Calculated properties

With r2SCAN+rVV10, we obtain for Pb5Bi4 (C2/m, monoclinic) a unit cell volume of 1122 Å³ and a number of atoms in the cell of 36.
With r2SCAN+rVV10, we obtain for Hf3Zr2PtSb3 (P63/mcm, hexagonal) a unit cell volume of 372.1 Å³, a number of formula units Z of 2 and a volume per atom of 20.67 Å³.
With r2SCANh, we obtain for Rb3Ta2AsS11 (Cc) a unit cell volume (Z = 4) of 1844 Å³.
With DFT-r2SCAN, we obtain for V2TiO5 (Cmcm, orthorhombic) a unit cell volume of 363.1 Å³ and a number of atoms in the cell of 32.
Calculations on BaSrPb2O6 (P4/mmm, tetragonal) with MACE-MPA-0 (machine-learned potential) yield a unit cell volume of 160.9 Å³ and a number of formula units Z of 1.
With DFT-r2SCAN, we obtain for SrCaPb4Sn2 (P4/mmm) a unit cell volume of 236.5 Å³ and a number of formula units Z of 1.
With DFT-PBEsol, we obtain for Ru3Cu (Pmmm, orthorhombic) a unit cell volume (Z = 1) of 51.73 Å³.
Calculations on Ti3Ni (Pm-3n, cubic) with DFT-r2SCAN yield a unit cell volume of 119.5 Å³, a number of atoms in the cell of 8 and a volume per atom of 14.94 Å³.